Calculated properties

LaZnSi in Cmcm
functional: r2SCAN+SOC
calculated VBM–CBM gap: 0.00 eV

BaLaAgTe₂S in Cmcm
functional: r2SCAN+rVV10
hole effective mass along a: 0.56 mₑ
hole effective mass along the b axis: 0.73 mₑ
hole effective mass along the c axis: 2.3 mₑ

AuAlS₂ in R-3m, -1% (0001) biaxial strain
functional: r²SCAN
strain component in the direction normal to (0001): 0.293 %

Hf10AuSn7 in P-31m
functional: r²SCAN
unscreened plasma energy of the conduction electrons: 2.79 eV
unscreened plasma energy (minimum over polarisation directions): 1.90 eV
lowest-energy plasmon: 16.35 eV
solar absorptance of an opaque sample: 47 %
T_vis of a 10 nm film: 27 %
spectral extent of optical hyperbolicity: 0.00 eV

Sn₂TeS₃ in C2/m, Hᵢ
functional: HSE
(+/0) defect level above the top of the valence band: 1.03 eV
(+/0) defect level below the bottom of the conduction band: 0.03 eV

amorphous Ga2O3, Cl on O's site, mean over sites
functional: HSE
remark: this method failed its lab check; a learned potential made the glass; only 3 of 6 sites gave a value
(0/-) defect level above the top of the valence band: 3.36 eV
(0/-) defect level below the bottom of the conduction band: 0.42 eV

ZnAs in Cm
functional: r²SCAN
elastic modulus c44: 13.1 GPa
elastic modulus c55: 33.1 GPa
elastic modulus c66: 42.0 GPa
elastic modulus c15: 4.0 GPa
elastic modulus c25: 12.1 GPa
elastic modulus c35: -0.5 GPa

ferroelectric SrBi₂Ta₂O₉, N_O, Wyckoff site 8b, x = 0.16, y = 0.32, z = 0.48, growth conditions minimizing the defect formation energy
functional: r2SCAN with HSE06 band edges
remark: further charges may be stable
defect formation energy with E_F halfway between the VBM and CBM: 3.39 eV

SrIn4S7 in Pmmn
functional: r2SCAN+rVV10
EFG tensor eigenvalue V_zz for Sr: -5.67 ×10²¹ V/m²
EFG asymmetry (Sr): 0.30
Sr NQCC (absolute value): 41.8 MHz
highest zero-field quadrupole resonance frequency of the Sr nuclei: 6.92 MHz

Zr₆ON₂ in Pnnm
functional: r²SCAN
superconducting gap parameter Δ: 0.69 meV
superconducting gap spread: 48 %
London magnetic penetration depth: 110 nm
coherence length ξ: 40 nm
electronic heat capacity coefficient renormalised by electron-phonon coupling: 23 mJ/(K² mol of formula units)
sum of the spin-up and spin-down DOS at the Fermi energy: 0.67 per eV per atom

Na₅YMo₄O₁₆ in I4₁/a
functional: r²SCAN
Pugh ratio (K/G): 2.33
P-wave velocity V_P: 4.80 km s⁻¹
v_t: 2.51 km s⁻¹
average speed of sound: 2.81 km s⁻¹
Debye temperature: 346 K
lower limit of lattice thermal conductivity: 0.94 W m⁻¹ K⁻¹

AgIn₂PSe₂ in I-4m2, In_Ag
functional: HSE
remark: further charges may be stable
(2+/+) defect level above the top of the valence band: 0.82 eV
(2+/+) defect level below the bottom of the conduction band: 0.04 eV
(+/0) defect level above the top of the valence band: 0.85 eV
(+/0) defect level below the bottom of the conduction band: 0.01 eV

La2Ag3Al5 in Ibam
functional: r²SCAN
DOS(E_F): 0.46 per eV per atom

La₂Cu₃AlGe₄ in P-4m2
functional: r²SCAN
volume-normalized absorption cross section of a small nanosphere in water (400–700 nm): 12 μm²/μm³
volume-normalized absorption cross section of a small nanosphere in water (700–1350 nm): 5.1 μm²/μm³

TaO₂Br in P6/mmm
functional: DD-RSH-CAM with spin-orbit coupling
calculated DD-RSH-CAM E_g(min. direct) − E_g(fundamental): 0.00 eV

Ti₃Zn₂O in P4₁32
functional: r²SCAN
mean Bader atomic volume of titanium: 11.3 Å3
mean Bader atomic volume of zinc: 17.4 Å3
mean Bader atomic volume of oxygen: 10.1 Å3

Ag₃Sc₃ZrSe₈ in R-3m
functional: r²SCAN
elastic modulus c11: 112 GPa
elastic modulus c12: 37.5 GPa
elastic modulus c13: 39.1 GPa
elastic modulus c33: 73.1 GPa
elastic modulus c44: 5.6 GPa
elastic modulus c14: -3.2 GPa

ZnGeF₄ in P-1
functional: r2SCAN+rVV10
shear modulus μ: 21.0 GPa
elastic modulus (E): 51.3 GPa
Poisson's ratio ν: 0.22
mass density: 4.53 g/cm3
bulk modulus: 27.7 GPa
elastic anisotropy (universal index): 1.2

a-AlSiTaOx (Al:Si:Ta = 52:35:13)
functional: r2SCAN+rVV10
remark: a learned potential made the glass
ρ: 3.51 g/cm3

SnSe, 2D sheet
functional: r²SCAN
remark: doubtful: it relaxed to a cell whose proportions differ from the given one's by over 8%
electron effective mass m*: 0.20 mₑ

P-3m1 HfS2(0001) on Fm-3m Cs2TeCl6(111)
functional: r2SCAN+rVV10 with HSE06 band edges
valence-band offset (film minus the substrate): -0.26 eV
conduction-band offset (film minus the substrate): -1.61 eV

TiMnFeSb in F-43m
functional: r²SCAN
mean Bader atomic volume of titanium: 11.1 Å3
mean Bader atomic volume of manganese: 13.7 Å3
mean Bader atomic volume of iron: 14.1 Å3
mean Bader atomic volume of antimony: 22.2 Å3

Li2PaNpO6 in R-3
functional: r²SCAN
ΔE_f: -3.17 eV per atom

MnTl₂SnPo₄ in I-42m
functional: HSE
calculated lowest direct bandgap: 0.51 eV